DFT results

With r²SCAN+rVV10, we obtain for VO5P [C2/m] (remark: without LO-TO splitting) a highest Γ-point phonon frequency of 1127 cm-1.
With DFT-PBEsol, we obtain for RbNaGe2H6 [Pm] (on the lattice of KNaGe2H6) (remark: without LO-TO splitting) a highest Γ-point phonon frequency of 1735 cm-1.
With DFT (r2SCAN), we obtain for ZnPtZr4 [Cmmm] (remark: without LO-TO splitting) a highest Γ-point phonon frequency of 219 cm-1.
With DFT (r2SCAN), we obtain for In2ScYO6 [R3] (remark: without LO-TO splitting) a highest Γ-point phonon frequency of 611 cm-1.
Calculations on Sn2Mn2Ba [I4/mmm] (applied [100]–[001] shear of +1.5%) with MACE-MPA-0 (machine-learned potential) (remark: without LO-TO splitting) yield a highest Γ-point phonon frequency of 167 cm-1.
With DFT (r2SCAN), we obtain for ScAg3F6 [P6_322] (remark: has imaginary modes; without LO-TO splitting) a highest Γ-point phonon frequency of 575 cm-1.
With r²SCAN+rVV10, we obtain for AgPS3 [P42/mnm] (remark: has imaginary modes; without LO-TO splitting) a highest Γ-point phonon frequency of 584 cm-1.
Calculations on Ga2InNAs2 [Imm2] with MACE-MPA-0 (machine-learned potential) (remark: without LO-TO splitting) yield a highest Γ-point phonon frequency of 398 cm-1.
With DFT-PBEsol, we obtain for BaSi4O9 [C2] (remark: without LO-TO splitting) a highest Γ-point phonon frequency of 1007 cm-1.
With DFT-PBEsol, we obtain for MgPb3Se2Te2 [R3m] (+2% (10-10) biaxial strain, out-of-plane dimension fixed) (remark: without LO-TO splitting) a highest Γ-point phonon frequency of 202 cm-1.
With r²SCAN+rVV10, we obtain for NaOH [P2_1/m] (remark: has imaginary modes; without LO-TO splitting) a highest Γ-point phonon frequency of 3775 cm-1.
Calculations on PbGe2Te3 [Cm] ((001) in-plane biaxial strain of -1%) with DFT-PBEsol (remark: without LO-TO splitting) yield a highest Γ-point phonon frequency of 138 cm-1.
Calculations on PdNiCo4Fe6 [C2/m] with DFT-PBEsol (remark: without LO-TO splitting) yield a highest Γ-point phonon frequency of 319 cm-1.
Calculations on Rb4HIBr2 [P2/m] with MACE-MPA-0 (machine-learned potential) (remark: without LO-TO splitting) yield a highest Γ-point phonon frequency of 421 cm-1.
With r²SCAN+rVV10, we obtain for Fr2S2 [Immm] (remark: without LO-TO splitting) a highest Γ-point phonon frequency of 482 cm-1.
With DFT (r2SCAN), we obtain for AlGa7As8 [F-43m] (remark: without LO-TO splitting) a highest Γ-point phonon frequency of 361 cm-1.
Calculations on Rb2Te2 [Pbam] with r²SCAN+rVV10 (remark: without LO-TO splitting) yield a highest Γ-point phonon frequency of 165 cm-1.
Calculations on double perovskite MgCa2TeO6 with DFT (r2SCAN) (remark: without LO-TO splitting) yield a highest Γ-point phonon frequency of 741 cm-1.